DFT results

With r2SCAN+SOC, we obtain for mobile electrons in Sr(NH2)2 (No. 141) a peak τ-scaled power factor σS²/τ at 300 K of 2.8 ×10¹⁰ W/(m K² s), a peak τ-scaled power factor σS²/τ at 600 K of 7.8 ×10¹⁰ W/(m K² s) and a peak τ-scaled power factor σS²/τ at 900 K of 14 ×10¹⁰ W/(m K² s). With HSE06+SOC, we obtain for electrons in Bi2MgTe4 (R-3m) a peak relaxation-time-normalized power factor at 300 K with S at least 100 μV K⁻¹ in absolute value of 2.5 ×10¹⁰ W/(m K² s), a peak relaxation-time-normalized power factor at 600 K with S at least 100 μV K⁻¹ in absolute value of 5.6 ×10¹⁰ W/(m K² s) and a peak relaxation-time-normalized power factor at 900 K with S at least 100 μV K⁻¹ in absolute value of 15 ×10¹⁰ W/(m K² s).